Calculated properties

UTeO6 (space group R-3) by DD-RSH-CAM → bandgap calculated with the DD-RSH-CAM functional 4.55 eV